First-principles data

Compound  Symmetry  Case  Functional  Maximum first-shell C–neighbour separation r_max [Å]  Dilatation ΔV/V [%]
C8H6N2S6  P21/c  at 1 GPa  r2SCAN+D3(BJ)  1.446  -6.598